DFT results

## Zn4V2O9 (space group P21), neutral V vacancy, site 2a at 0.47 0.68 0.97, V-rich
r2SCAN meta-GGA results
unrelaxed formation energy: 16.76 eV
change of net moment: 1 μB

## Zr3Cu4Si6 (space group I4/mmm)
r2SCAN meta-GGA results
states at the Fermi level: 0.21 per eV per atom

## CrCuTe₄ (space group No. 10), fixed CrAuTe₄ cell
DFT (PBEsol) results
remark: without LO-TO splitting
highest zone-center phonon frequency: 231 cm⁻¹

## TlClO₄ (space group No. 62), conduction electrons
HSE06 + spin-orbit coupling results
Seebeck coefficient at 300 K (doping 1e+18 per cm³): -541 μV/K
Seebeck coefficient at 300 K (doping 1e+19 per cm³): -345 μV/K
Seebeck coefficient at 300 K (doping 1e+20 per cm³): -170 μV/K
Seebeck coefficient at 300 K (doping 1e+21 per cm³): -63 μV/K

## C7H8MnO7 (space group P3221)
r²SCAN+rVV10 results
mean Bader charge (Mn): 1.59 e
mean Bader charge (H): 0.49 e
mean Bader charge (C): 0.47 e
mean Bader charge (O): -1.26 e

## Ni5Cu3 (space group Cmmm)
r2SCAN meta-GGA results
mean Bader basin volume (Ni): 10.9 Å³
mean Bader basin volume (Cu): 10.7 Å³

## SrSnTeO6 (space group P312), Sr vacancy
r²SCAN with HSE06 band edges results
zero phonon line (electron capture at charge -1): 2.87 eV
relaxation energy (electron capture at charge -1): 1.24 eV
mean phonon energy (electron capture at charge -1): 60 meV
lower bound on the Huang Rhys factor (electron capture at charge -1): 20.8
classical barrier to nonradiative capture (electron capture at charge -1): 0.54 eV
emission peak if radiative (electron capture at charge -1): 1.63 eV

## SrCaCoF₇ (space group No. 62)
r²SCAN+U results
field gradient Vzz (Sr): 7.48 ×10²¹ V/m²
field gradient's asymmetry (Sr): 0.04
quadrupole coupling size (Sr): 55.1 MHz
highest NQR line (Sr): 9.19 MHz
field gradient Vzz (Ca): -1.68 ×10²¹ V/m²
field gradient's asymmetry (Ca): 0.32